First-principles data

* AlB2-type MgB2 (P6/mmm): r²SCAN + SOC (remark: The undoped crystal's own electrons and holes change the coefficient by 10 μV/K or more up to 10²¹ per cm³ at 300 K, up to 10²¹ at 600 K and up to 10²¹ at 900 K, and the second set's often at heavier doping and lower temperature too. Those values hang on the overlap, and on giving electrons and holes the same relaxation time. r2SCAN can close a real gap. HSE06 gives these bands no gap) undoped Seebeck coefficient α at 300 K (scattering rate ∝ DOS) 1 uV/K, undoped Seebeck coefficient α at 600 K (scattering rate ∝ DOS) 1 uV/K, undoped Seebeck coefficient α at 900 K (scattering rate ∝ DOS) 1 uV/K
* film of monoclinic ScAl3N4 (010) [wurtzite (11-20)] on trigonal CaCd2As2 (0001): r²SCAN+rVV10 interfacial work of separation 1.16 J/m2, shortest interatomic distance across the interface 2.24 Å, interfacial dipole shift -0.52 eV
* ScYSe3 (C2/m): r²SCAN+rVV10 ratio of bulk modulus to shear modulus 1.52, P-wave velocity VP 4.48 km/s, S-wave velocity VS 2.65 km/s, mean sound speed 2.94 km/s, Debye temperature θD 296 K, minimum lattice thermal conductivity 0.62 W m⁻¹ K⁻¹
* W6TaTi (P4/mmm): r2SCAN zz component of the Ti electric-field-gradient tensor in its principal axis system 0.16 ×10²¹ V/m², Ti quadrupolar asymmetry parameter ηQ 0.00, Ti quadrupolar coupling constant CQ (absolute value) 0.978 MHz, Ti NQR frequency ν_NQR (highest line) 0.210 MHz, zz component of the Ta electric-field-gradient tensor in its principal axis system -1.11 ×10²¹ V/m², Ta quadrupolar asymmetry parameter ηQ 0.00
* GaBi25O39 (P1), Bi-on-Ga antisite: r²SCAN with HSE06 band edges (remark: further charges may be stable) zero-phonon line for electron capture in charge state +1 2.12 eV, lattice relaxation energy for electron capture by the +1 charge state 0.88 eV, mean phonon energy Eph for capture of an electron by the +1 charge state 56 meV, peak photon energy emitted if electron capture by the +1 charge state is radiative 1.24 eV, emission linewidth at 300 K for electron capture by the +1 charge state 0.59 eV
* As2Se3 (P-1): HSE06 + SOC σ/τ (undoped, 900 K) 6e-05 ×10¹⁸ per Ω m s
* Zn9Cu2La (I4_1/amd), (210)-oriented surface: RPBE H adsorption energy (RPBE) -0.324 eV, CO adsorption energy using the revised PBE functional of Hammer, Hansen and Nørskov -1.00 eV, RPBE adsorption energy difference ΔE_H − ΔE_CO 0.67 eV
* β-Li3PO4, native O interstitial, defect formation energy minimized over growth conditions: r²SCAN with HSE06 band edges defect formation energy ΔHD,q (q = +2, EF = EV) 2.54 eV, defect formation energy ΔHD,q (q = +1, EF = EV) 2.24 eV, defect formation energy ΔHD,q (q = 0, EF = EV) 3.59 eV, defect formation energy ΔHD,q (q = -1, EF = EV) 7.67 eV, defect formation energy ΔHD,q (q = -2, EF = EV) 12.22 eV
* AlInScN3 (P3m1), neutral vacant Al site (site 1 of 2), 36-site supercell, all Δμ = 0 relative to the elemental phases: vdW-DF-cx (remark: doubtful: it includes the strain energy of another functional's geometry) energy of formation 8.83 eV
* AgCuSc2 (Fm-3m): r2SCAN free-carrier plasma energy without interband screening 5.36 eV, lowest plasmon frequency 4.15 eV, extent of the optically clear region above the plasmon energy 0.00 eV, plasmonic figure of merit −ε′/ε″ at 633 nm 0.41, opaque-surface solar absorptance α_sol 41 %, T_lum (film thickness 10 nm) 55 %
* CaAuInAl (Cmc21): r2SCAN ε1 at 633 nm -0.86, optical dielectric constant (imaginary part, 633 nm) 22
* TlWBr3Cl3 (Cm): r²SCAN+U+rVV10 shifted to the HSE06 gap calculated absorption onset energy minus bandgap 0.52 eV, absorption threshold for vertical transitions at α = 10 μm⁻¹ 2.18 eV, α at 589 nm (direct transitions only) 8.1 per μm, ideal solar conversion efficiency of a 0.5 micron thick PV cell without phonon-assisted absorption 19.6 %
* Mn4MoV (C2): r²SCAN + SOC orbital magnetic moment of vanadium with spins along the b axis -0.031 μB
* BiHo3K4Te8 (R-3m), neutral vacant Te site, Wyckoff position 18h (0.16, 0.84, 0.1), in the Te-rich limit: r²SCAN+rVV10 defect formation energy without geometry optimisation 3.81 eV, change in total magnetic moment excluding 4f moments 0.0 μB
* Bi2Ba3Sb4 (C2/m): r²SCAN+rVV10 imaginary part of the dielectric constant due to interband transitions at 0.5 eV 22, imaginary part of the dielectric constant due to interband transitions at 0.75 eV 36, imaginary part of the dielectric constant due to interband transitions at 1 eV 34, imaginary part of the dielectric constant due to interband transitions at 1.25 eV 24, imaginary part of the dielectric constant due to interband transitions at 1.5 eV 17, imaginary part of the dielectric constant due to interband transitions at 2 eV 13
* UCaNaBr6 (P-31c): r²SCAN+U electron effective mass m* 2.80 mₑ
* PdY2BaO5 (P4/mbm), hole carriers: HSE06 + SOC highest power factor normalised by the relaxation time at 300 K 28 ×10¹⁰ W/(m K² s), highest power factor normalised by the relaxation time at 600 K 49 ×10¹⁰ W/(m K² s), highest power factor normalised by the relaxation time at 900 K 55 ×10¹⁰ W/(m K² s)
* tetragonal CdP2, at a temperature of 600 K: r2SCAN third-order force as a percentage of the second-order force for classical thermal displacements 26, four-phonon percentage of the total scattering rate of heat-carrying phonons 14, wave-like tunneling share of κL in percent 3
* Ir3RuLa2Ge4 (P-4m2): r2SCAN zz component of the La electric-field-gradient tensor in its principal axis system 2.24 ×10²¹ V/m², La quadrupolar asymmetry parameter ηQ 0.50, La quadrupolar coupling constant CQ (absolute value) 11.2 MHz, La NQR frequency ν_NQR (highest line) 2.33 MHz, Ru quadrupolar asymmetry parameter ηQ 0.00
* Cd5TeS4 (R3m): r²SCAN + SOC (remark: The undoped crystal's own electrons and holes change the coefficient by 10 μV/K or more up to 10¹⁹ per cm³ at 300 K, up to 10¹⁹ at 600 K and up to 10²⁰ at 900 K, and the second set's often at heavier doping and lower temperature too. Those values, of which some even have their sign reversed, hang on the gap, and on giving electrons and holes the same relaxation time. r2SCAN can close a real gap. HSE06 gives these bands a gap of 0.31 eV) undoped thermopower at 300 K with ∇T along a 15 uV/K, undoped thermopower at 900 K with ∇T along a -20 uV/K, Sc (undoped, 300 K) -176 uV/K, Sc (undoped, 600 K) -186 uV/K, Sc (undoped, 900 K) -186 uV/K
* ZrHfO4 (Pc), Si-O pair (Si_Hf–O_i), ordered mixed crystal: PBE0 binding energy (energy released on pairing) for Si_Hf (q = 0) + O_i (q = 0) -> (Si_Hf–O_i) (q = 0) 0.92 eV, binding energy (energy released on pairing) for Si_Hf (q = 0) + O_i (q = -2) -> (Si_Hf–O_i) (q = -2) 0.97 eV
* NbRh2Al3 (P4/mmm), +2% biaxial strain in the (001) plane: PBEsol cell volume per atom 14.5 Å3/atom
* VK4P2S9 (Pna2_1): r²SCAN+rVV10 magnetic moment per atom 0.06 μ_B/atom
* PdHf3 (Cmcm): r2SCAN ⟨V_Bader⟩(Hf) 19.3 Å³, ⟨V_Bader⟩(Pd) 23.8 Å³
* Na6Si2S7 (C2/c): r2SCAN Si–S nearest-neighbor distance 2.10 Å, Na–S nearest-neighbor distance 2.70 Å
* BaGeSi (Pmmm): r2SCAN compression modulus 37 GPa
* IrAg2TlBr8 (P2/m): r²SCAN+rVV10 cell volume per atom 27.5 Å3/atom
* SrAuSi (I-4m2): PET-MAD-S 1.6 (machine-learned potential) compression modulus 61 GPa
* Ga3O7As (R3m): r2SCAN (remark: without LO-TO splitting) top zone-centre optical mode 967 cm^-1
* Sr4BaO5 (C2/m): r2SCAN G 53 GPa, Young modulus 133 GPa
* BiRb3O (Cm): r²SCAN+rVV10 magnetic moment per atom 0.00 μ_B/atom
* In2CuPS2 (I-4m2): r²SCAN+rVV10, at 300 K with vibrations phonon-corrected volume V at 300 K from the r2SCAN meta-GGA 22.62 Å3/atom